Calculated properties

Mg2Hf5O12 (space group P-1); DFT-PBE; net magnetic moment: 0.00 μB/formula unit
RuNiCo4 (space group C2/m); HSE03 (remark: another spin order may be lower); net magnetic moment: 10.53 μB/formula unit